Q: What does r2SCAN+rVV10 give for amorphous Ti90Bi10 oxide (remark: a learned potential made the glass)?
A: The vibrational entropy at 300 K is 2.18 k_B per atom and the zero-point energy is 72.5 meV/atom.

Q: What does r2SCAN+rVV10 give for amorphous In77Sn23 oxide (remark: a learned potential made the glass)?
A: The vibrational entropy at 300 K is 2.63 k_B per atom and the zero-point energy is 62.1 meV/atom.